Simulation summary

* BiAlO3 (P212121): r2SCAN energy of formation -2.2 eV per atom
* HfNb3Sn2 (Amm2): optB88-vdW (remark: doubtful: it includes the strain energy of another functional's geometry) energy of formation -0.1 eV per atom
* ordered TaW0.5Mo0.5 (P4/mmm): PET-MAD-S 1.6 (machine-learned potential) energy of formation -0.1 eV per atom
* CsAgFe2I8 (P-3): r2SCAN+U+rVV10 energy of formation -0.5 eV per atom
* MoRu6Ga5 (Immm): r2SCAN energy of formation -0.3 eV per atom
* MoGaAl4 (Cmc21): r2SCAN energy of formation -0.1 eV per atom
* Ga3Ge2 (C2/m): r2SCAN energy of formation 0.0 eV per atom
* Hf3CSb (Cmcm): r2SCAN energy of formation -0.8 eV per atom
* BiAlTeO6 (P312): PBEsol energy of formation -1.7 eV per atom
* CeNF (R-3m): r2SCAN energy of formation -2.8 eV per atom
* CsIrP4O12 (P21): r2SCAN energy of formation -2.1 eV per atom
* BaAgInTe3 (P21/m): r2SCAN+rVV10 energy of formation -0.9 eV per atom